Formula & Symmetry & Method & Remark & Energy change ΔE on losing sulfur as a solid [eV per S atom] \\
\hline
hexagonal InNbS$_{2}$ & P-6m2 & r2SCAN+rVV10 & the crystal is unstable & 1.35 \\